We ran r2SCAN meta-GGA on GaMg2PdZn in P2_1/m and found that its formation energy is -0.4 eV per atom.

We ran r2SCAN meta-GGA on Sc2BiSe in R-3m and found that its formation energy is -1.3 eV per atom.